formula, symmetry, case, functional, remark, result, measured
ZnSr₂N₂, "I4/mmm, tetragonal", -, r²SCAN, -, maximum phonon wavenumber 770 cm-1; highest LO phonon frequency at Γ 770 cm-1; phonon band centre 247 cm-1; θD (from mean phonon frequency) 474 K; largest phonon band gap 246 cm-1; zero-point energy 46.0 meV atom⁻¹, -
PtNi2Cu3, P3m1, "(11-20) surface, 7.8 Å film", HSE06, -, theoretical energy gap 0.0 eV, -
HfTe, P4/nmm, -, r²SCAN, -, density of states within about 0.4 eV of the Fermi energy 0.598 states/eV per atom, -
NiO₄F₂, "Pca2₁, orthorhombic", -, r2SCAN+rVV10, -, average Ni Bader charge 1.49 e; average O Bader charge -0.03 e; average F Bader charge -0.69 e, -
Si2N2O, Cmc21, +2.25% shear strain between [001] and [100], r²SCAN, -, min. optical phonon freq. at Γ (imag. as negative) 184.8 cm-1; mean clamped-ion dielectric constant 3.195; direction-averaged n(0) 1.787, "unstrained Si2N2O (sinoite, Cmc21): refractive index 1.85 (at 589 nm, greatest principal value)"
BiSb₂Te₃, "P3̄m1, trigonal", -, HSE06, -, theoretical fundamental gap including spin–orbit effects 0.00 eV, -
α-GaGeTe, -, nitrogen dopant on a tellurium site (N_Te), HSE06, -, charge-state transition level (0/-1) referenced to the VBM 0.03 eV; charge-state transition level (0/-1) under the CBM 0.87 eV, -
H₁₂O₂KV₃F₂₄, "R3̄, rhombohedral", start: r²SCAN, derived from DFT (r2SCAN), -, energy gap Eg of the r²SCAN calculation used as input to G₀W₀ 3.71 eV, -
Ag₂Mg₂Ca, "I4/mmm, tetragonal", -, PET-OMat-S (machine-learned potential), -, min. optical phonon freq. at Γ (imag. as negative) 74.23 cm-1, -
Th2Si3, Imm2, -, r²SCAN, -, theoretical energy gap 0.0 eV, -
(110)-oriented GaMg₂AgS₄ surface, "I4̄2m, tetragonal", "AgGaS₂ termination above S, from the bulk band edges", r²SCAN, -, conduction band minimum below the vacuum level 3.9 eV, -
AlMn₃C, "Pm3̄m, cubic", -, r²SCAN, -, avg. on-site spring constant k of Mn 170 N/m; avg. on-site spring constant k of Al 92 N/m; avg. on-site spring constant k of C 267 N/m, -
Nb5RuIr4, P4/mmm, -, r²SCAN, -, real part of the dielectric function at 633 nm 14; imaginary permittivity ε″ at 633 nm 25, -
Cr₄CoNiS₈, "F4̄3m, cubic", -, r2SCAN+U and HSE06, -, clamped-ion dielectric permittivity ε(∞) 8.27; ε0 − ε∞ 2.39; refractive index 2.88; refractive index anisotropy (Δn) 0.000; R (below Eg) 0.234; αe 42.0 Å³ per formula unit, -
C₁₁H₈BrNO₃, "P1̄, triclinic", -, r2SCAN+rVV10, -, electron effective mass at 15° from the b axis 3.7 m0; effective mass of electrons at an angle of 28° to the crystallographic a axis 17 m0; me* (23° from [101]) 24 m0, -
CuLi₂P₄O₁₂, "P1̄, triclinic", -, r2SCAN+U, -, magnetic moment 0.1 Bohr magnetons per atom, -
Bi₆Ca₅Sr, "P2/m, monoclinic", -, r2SCAN+rVV10, -, Drude plasma energy ħΩ_p 3.82 eV; rms band velocity at the Fermi level 7.95 ×10⁵ m/s; interconnect figure of merit ρλ 28.6 ×10⁻¹⁶ Ω m²; min. plasma freq. 2.37 eV; ħω_p (max) 5.53 eV; figure of merit ρλ along the optimal transport axis 14.1 ×10⁻¹⁶ Ω m², -
zircon-type ZrSiO₄, -, phosphorus-lanthanum pair (P_Si–La_Zr), HSE06, -, binding energy Eb for EF at the VBM (energy released on pairing) 0.12 eV; binding energy Eb for EF at midgap (energy released on pairing) 0.49 eV; binding energy Eb for neutral pair from neutral constituents (energy released on pairing) 5.97 eV, -
ZrMo2C2, Immm, -, PET-MAD-S 1.6 (machine-learned potential), -, formation enthalpy -0.4 eV/atom, -
amorphous 85.7SiO₂-7.4Al₂O₃-6.9Ta₂O₅ (mol%), -, -, HSE06, a learned potential made the glass, theoretical electronic gap counting tail states 4.959 eV, -
MnZn₄OS₄, "Cm, monoclinic", -, r²SCAN, -, maximum phonon wavenumber 489 cm-1; highest LO phonon frequency at Γ 488 cm-1; phonon band centre 226 cm-1; θD (from mean phonon frequency) 434 K; largest phonon band gap 55 cm-1; zero-point energy 42.1 meV atom⁻¹, -
(010)-oriented TiMnO₄ surface, "Pmn2₁, orthorhombic", -, r2SCAN+U, -, surface ionisation energy 7.8 eV, -
ZnIn2TeSe3, P1, -, r2SCAN+rVV10, -, phonon contribution to the Helmholtz free energy (T = 50 K) 23 meV atom⁻¹; phonon contribution to the Helmholtz free energy (T = 100 K) 17 meV atom⁻¹; phonon contribution to the Helmholtz free energy (T = 200 K) -8 meV atom⁻¹; phonon contribution to the Helmholtz free energy (T = 298 K) -45 meV atom⁻¹; phonon contribution to the Helmholtz free energy (T = 600 K) -201 meV atom⁻¹; phonon contribution to the Helmholtz free energy (T = 1000 K) -469 meV atom⁻¹, -
Al₄CoLa, "Cmcm, orthorhombic", -, r²SCAN, -, closest Co–Al contact distance 2.29 Å; shortest Al–Al distance 2.57 Å; closest La–Al contact distance 3.16 Å, -